Calculated properties

crystal & space group & system & method & remark & result \\
\hline
Ni2Pt5Fe3 & P2/m & - & PBEsol+DMFT & - & maximum long-time d-shell magnetic moment in the paramagnetic phase 2.765 μB; largest unscreened (instantaneous) d-shell local moment 2.945 μB \\
Ni2CoMnTe8 & C2/m & - & PBEsol+DMFT & not the ground state & maximum long-time d-shell magnetic moment in the paramagnetic phase 3.192 μB; largest unscreened (instantaneous) d-shell local moment 3.409 μB \\
Ni5Fe2Cr & I4/mmm & - & PBEsol+DMFT & - & maximum long-time d-shell magnetic moment in the paramagnetic phase 2.039 μB; largest unscreened (instantaneous) d-shell local moment 2.607 μB \\
NiRh2Ge & Fm-3m & neutral Ge on the Rh site, 32-atom cell & PBEsol+DMFT & - & maximum long-time d-shell magnetic moment in the paramagnetic phase 0.469 μB; largest unscreened (instantaneous) d-shell local moment 1.193 μB \\
TlFe2O3 & Cmcm & - & PBEsol+DMFT & - & maximum long-time d-shell magnetic moment in the paramagnetic phase 3.276 μB; largest unscreened (instantaneous) d-shell local moment 3.415 μB \\
AlAgNiTi & F-43m & - & PBEsol+DMFT & - & maximum long-time d-shell magnetic moment in the paramagnetic phase 0.164 μB; largest unscreened (instantaneous) d-shell local moment 1.715 μB; m*/m_band 1.260 \\
VZrB4 & P6/mmm & 1 + 1 superlattice & PBEsol+DMFT & - & maximum long-time d-shell magnetic moment in the paramagnetic phase 0.134 μB; largest unscreened (instantaneous) d-shell local moment 1.777 μB; m*/m_band 1.155 \\
PtRhTa & P6_3/mmc & - & PBEsol+DMFT & - & maximum long-time d-shell magnetic moment in the paramagnetic phase 0.000 μB; largest unscreened (instantaneous) d-shell local moment 1.229 μB; m*/m_band 1.017 \\
TiTa4Fe5 & P4/mmm & +1.2% biaxial strain in the (001) plane & PBEsol+DMFT & - & maximum long-time d-shell magnetic moment in the paramagnetic phase 0.906 μB; largest unscreened (instantaneous) d-shell local moment 1.858 μB; m*/m_band 2.026 \\
Zn2Rh4HfLi & P4/mmm & - & PBEsol+DMFT & - & maximum long-time d-shell magnetic moment in the paramagnetic phase 0.045 μB; largest unscreened (instantaneous) d-shell local moment 1.116 μB; m*/m_band 1.103 \\
GaRh2Mo & I4/mmm & - & PBEsol+DMFT & - & maximum long-time d-shell magnetic moment in the paramagnetic phase 0.429 μB; largest unscreened (instantaneous) d-shell local moment 1.812 μB; m*/m_band 1.292 \\
Al3CoSc3Ge2 & P-62m & +0.5% biaxial strain in the (10-10) plane & PBEsol+DMFT & - & maximum long-time d-shell magnetic moment in the paramagnetic phase 0.080 μB; largest unscreened (instantaneous) d-shell local moment 1.375 μB; m*/m_band 1.069 \\
Zr2TiSe3Te3 & P3m1 & at 3 GPa & PBEsol+DMFT & - & maximum long-time d-shell magnetic moment in the paramagnetic phase 0.061 μB; largest unscreened (instantaneous) d-shell local moment 1.539 μB; m*/m_band 1.058 \\
CoRh2Pt & I-4m2 & - & PBEsol+DMFT & - & maximum long-time d-shell magnetic moment in the paramagnetic phase 1.348 μB; largest unscreened (instantaneous) d-shell local moment 1.843 μB; m*/m_band 2.337 \\
1T-VSe2 & - & -2% uniaxial strain along [0001] & PBEsol+DMFT & - & maximum long-time d-shell magnetic moment in the paramagnetic phase 0.633 μB; largest unscreened (instantaneous) d-shell local moment 1.932 μB; m*/m_band 1.602 \\
Ni6RhFe & Fmmm & - & PBEsol+DMFT & - & maximum long-time d-shell magnetic moment in the paramagnetic phase 2.530 μB; largest unscreened (instantaneous) d-shell local moment 2.768 μB \\
CoMg & Fd-3m & - & PBEsol+DMFT & - & maximum long-time d-shell magnetic moment in the paramagnetic phase 0.640 μB; largest unscreened (instantaneous) d-shell local moment 1.511 μB \\
Co7Mn & Fm-3m & -1% biaxial strain in the (110) plane & PBEsol+DMFT & - & maximum long-time d-shell magnetic moment in the paramagnetic phase 2.114 μB; largest unscreened (instantaneous) d-shell local moment 2.780 μB \\
VHfSe3Te & P3m1 & on the lattice of HfTaSe3Te & PBEsol+DMFT & - & maximum long-time d-shell magnetic moment in the paramagnetic phase 1.245 μB; largest unscreened (instantaneous) d-shell local moment 2.147 μB; m*/m_band 2.271 \\
Al5AgTi & P4/mmm & - & PBEsol+DMFT & - & maximum long-time d-shell magnetic moment in the paramagnetic phase 0.156 μB; largest unscreened (instantaneous) d-shell local moment 1.664 μB; m*/m_band 1.083 \\
ZnMnZr2 & P4/mmm & at 7.5 GPa & PBEsol+DMFT & - & maximum long-time d-shell magnetic moment in the paramagnetic phase 0.502 μB; largest unscreened (instantaneous) d-shell local moment 1.971 μB; m*/m_band 1.279 \\
SnRu2La5 & Fmmm & neutral Ru on the La site (site 3 of 3), 32-atom cell & PBEsol+DMFT & - & maximum long-time d-shell magnetic moment in the paramagnetic phase 0.317 μB; largest unscreened (instantaneous) d-shell local moment 1.617 μB \\
Cr2FeN & P63/mmc & - & PBEsol+DMFT & - & maximum long-time d-shell magnetic moment in the paramagnetic phase 0.628 μB; largest unscreened (instantaneous) d-shell local moment 2.046 μB; m*/m_band 1.687 \\
MnBaCs2Br6 & P-3m1 & - & PBEsol+DMFT & - & maximum long-time d-shell magnetic moment in the paramagnetic phase 4.878 μB; largest unscreened (instantaneous) d-shell local moment 4.891 μB \\
Ti6O & P-31m & +2% uniaxial strain along [11-20] & PBEsol+DMFT & - & maximum long-time d-shell magnetic moment in the paramagnetic phase 0.122 μB; largest unscreened (instantaneous) d-shell local moment 1.653 μB; m*/m_band 1.251 \\
Heusler Co2MnGa & Fm-3m & - & PBEsol+DMFT & - & maximum long-time d-shell magnetic moment in the paramagnetic phase 3.266 μB; largest unscreened (instantaneous) d-shell local moment 3.483 μB \\
NbSi2 & Cmcm & - & PBEsol+DMFT & - & maximum long-time d-shell magnetic moment in the paramagnetic phase 0.075 μB; largest unscreened (instantaneous) d-shell local moment 1.705 μB; m*/m_band 1.060 \\
Co2Pt & Cmcm & - & PBEsol+DMFT & - & maximum long-time d-shell magnetic moment in the paramagnetic phase 1.213 μB; largest unscreened (instantaneous) d-shell local moment 1.772 μB; m*/m_band 2.902 \\
Pt2TiSe3Te3 & P3m1 & P-for-Te substitution (site 1 of 3), 1 in 12 & PBEsol+DMFT & - & maximum long-time d-shell magnetic moment in the paramagnetic phase 0.451 μB; largest unscreened (instantaneous) d-shell local moment 1.503 μB \\
CuPd4 & I4/m & - & PBEsol+DMFT & - & maximum long-time d-shell magnetic moment in the paramagnetic phase 0.110 μB; largest unscreened (instantaneous) d-shell local moment 0.680 μB; m*/m_band 1.185 \\
InPd2Pt & P4/mmm & - & PBEsol+DMFT & - & maximum long-time d-shell magnetic moment in the paramagnetic phase 0.037 μB; largest unscreened (instantaneous) d-shell local moment 0.712 μB \\
Ru6FeW & P4/mmm & +3.38% shear strain between [001] and [110] & PBEsol+DMFT & not the ground state & maximum long-time d-shell magnetic moment in the paramagnetic phase 1.181 μB; largest unscreened (instantaneous) d-shell local moment 2.162 μB; m*/m_band 1.627 \\